r2SCAN meta-GGA run on hexagonal AlC3Nb4 (P6_3/mmc), temperature: 600 K finished: 100 × F_cubic/F_harmonic at classical thermal displacements = 17, Γ_4ph as a percentage of Γ_total for heat-carrying phonons = 28, percentage contribution of tunneling to thermal conductivity = 1